{"compound": "AlPd2La2", "space_group": "No. 127", "method": "DFT (r2SCAN)", "occupation n_3p per Al atom": 2.0, "centre of gravity of the occupied Al 3p states with respect to the Fermi energy [eV]": -1.77}